Formula & Symmetry & Method & Remark & Result \\
\hline
orthorhombic K$_{3}$RbCl$_{4}$ & Cmmm & optB88-vdW & - & unit cell volume 505.4 Å³; number of atoms in the cell 16 \\
tetragonal Li$_{2}$EuSiS$_{4}$ & I$\bar{4}$2m & DFT (r2SCAN) & - & unit cell volume (Z = 2) 320.3 Å³; volume per atom 20.02 Å³ \\
K3LaF6 & C2/m & DFT (r2SCAN) & - & unit-cell volume (Z = 2) 408.6 Å³ \\
TiWS3Se & R3m & GFN1-xTB (tight binding) & doubtful: it relaxed to a cell whose proportions differ from the given one's by over 8% & volume of the conventional unit cell (hexagonal axes) 307.7 Å³; number of formula units Z 3; volume per atom 17.09 Å³ \\
monoclinic TaPtSe$_{4}$ & P2/m & rev-vdW-DF2 & - & conventional cell volume 135.5 Å³; number of atoms in the cell 6; volume per atom 22.58 Å³ \\
rhombohedral In$_{2}$Al$_{5}$Sb$_{4}$As$_{3}$ & R3m & N12 & - & cell volume (hexagonal axes) 1155 Å³; number of formula units Z 3; volume per atom 27.49 Å³ \\
monoclinic Tl$_{2}$LuSc$_{5}$Te$_{10}$ & Pm & hybrid DFT (HSE06) & - & volume of the conventional unit cell (Z = 1) 588.6 Å³ \\
brookite TiO$_{2}$ & - & DFT (PBE) & - & unit cell volume (24 atoms) 263.5 Å³; volume per atom 10.98 Å³ \\